rock-salt ScSb, p-type transport / r²SCAN + SOC (remark: The undoped crystal's own electrons and holes change the coefficient by 10 μV/K or more up to 10²¹ per cm³ at 300 K, up to 10²¹ at 600 K and up to 10²¹ at 900 K, and the second set's often at heavier doping and lower temperature too. Those values, of which some even have their sign reversed, hang on the overlap, and on giving electrons and holes the same relaxation time. r2SCAN can close a real gap. HSE06 gives these bands no gap) / thermopower at 600 K for a doping level of 1e+18 cm⁻³ -10 μV K⁻¹ / thermopower at 600 K for a doping level of 1e+19 cm⁻³ -10 μV K⁻¹ / thermopower at 600 K for a doping level of 1e+20 cm⁻³ -9 μV K⁻¹ / thermopower at 600 K for a doping level of 1e+21 cm⁻³ -2 μV K⁻¹
NaC3H2O3N3·H2O (P-1), conduction-band electrons / HSE06 + SOC (remark: The electrons are so heavy that they may hop rather than move in bands, which the calculation assumes) / thermopower at 600 K for a doping level of 1e+18 cm⁻³ -735 μV K⁻¹ / thermopower at 600 K for a doping level of 1e+19 cm⁻³ -537 μV K⁻¹ / thermopower at 600 K for a doping level of 1e+20 cm⁻³ -338 μV K⁻¹ / thermopower at 600 K for a doping level of 1e+21 cm⁻³ -139 μV K⁻¹
ZnSc2Se4 (Fd-3m), electrons / r²SCAN + SOC (remark: The undoped crystal's own electrons and holes change the coefficient by 10 μV/K or more up to 10¹⁸ per cm³ at 600 K and up to 10¹⁹ at 900 K, and the second set's often at heavier doping and lower temperature too. Those values hang on the gap, and on giving electrons and holes the same relaxation time. r2SCAN usually makes a gap too narrow. HSE06 gives these bands a gap of 0.85 eV) / thermopower at 600 K for a doping level of 1e+18 cm⁻³ -293 μV K⁻¹ / thermopower at 600 K for a doping level of 1e+19 cm⁻³ -218 μV K⁻¹ / thermopower at 600 K for a doping level of 1e+20 cm⁻³ -81 μV K⁻¹
ZrCu2P2 (P-3m1), conduction-band electrons / HSE06 + SOC / thermopower at 600 K for a doping level of 1e+18 cm⁻³ -4 μV K⁻¹ / thermopower at 600 K for a doping level of 1e+19 cm⁻³ -4 μV K⁻¹ / thermopower at 600 K for a doping level of 1e+20 cm⁻³ -5 μV K⁻¹ / thermopower at 600 K for a doping level of 1e+21 cm⁻³ -10 μV K⁻¹